DFT results

| formula | symmetry | system | theory | remark | result | observed |
|---|---|---|---|---|---|---|
| ordered HfTa0.5Nb0.5Ge | Immm, orthorhombic | - | r2SCAN | - | states at Fermi level with spin-orbit coupling 0.38 per eV per atom | - |
| 1T-MnSe2 | - | +2.25% biaxial strain parallel to (0001) | vdW-DF-cx | - | net magnetic moment 1.0 μB/atom | MnSe2 (P-3m1): saturation moment per atom 1.3 μB (monolayer, film, approximate, MBE-grown on GaSe-seeded GaAs) |
| YInSe2 | R-3m, rhombohedral | - | HSE06+SOC | - | undoped carriers of each sign (900 K) 7.2e+16 per cm³ | - |
| Na4BeP2 | R-3m, rhombohedral | - | r2SCAN | - | electron mass (in the ab plane) 0.24 m_e; electron mass (along c) 0.34 m_e | - |
| FrRbCuAgTe2 | C2/m, monoclinic | - | SCAN+rVV10 | doubtful: it includes the strain energy of another functional's geometry | formation energy -0.7 eV/atom | - |
| Zr(10-10)/Zn2SnO4(101) [spinel (111)] | - | - | r2SCAN+rVV10 with HSE06 band edges | this method failed a lab check: a barrier's change between two metals on one substrate | electron barrier -0.50 eV; hole barrier 3.31 eV | - |
| SrTa2O6(100)/GaAs(110) heterostructure | - | - | r2SCAN+rVV10 with HSE06 band edges | - | valence offset (film less substrate) -4.72 eV; conduction offset (film less substrate) -1.22 eV | - |
| ordered Ba0.5Sr0.5SnSe2 | P2/m, monoclinic | Se vacancy defect (VSe), 2n position, fractional coordinates 0.26, 0.5, 0.26, growth limit with the lowest E_form for this defect | r2SCAN+rVV10 with HSE06 band edges | further charges may be stable; By its imaginary polar vibration the perfect crystal would distort at 0 K, and these numbers are for the undistorted form | formation energy with Fermi level in mid gap 1.82 eV | - |
| Na2UTeO7 | Ama2, orthorhombic | (010) face, terminated by half a layer of Na2Te2, with O and 2 O beneath | r2SCAN | - | filled surface states above valence top 0.72 eV; tensile surface stress averaged over directions 0.1 N/m | - |
| thortveitite-type In2Si2O7 | - | (110) face, terminated by 2 O, with In beneath, from the bulk band edges | HSE06 | - | surface electron affinity 3.9 eV | - |
| HfVB2 | Amm2 | - | PET-OMAD-S (machine-learned potential) | without LO-TO splitting | highest zone-center phonon frequency 735 cm-1 | - |
| 2D heterostructure MoTeSe/WSSe | - | - | r2SCAN+rVV10 | - | binding energy 17.61 meV/Å²; spacing 3.534 Å; interface dipole 0.063 eV | - |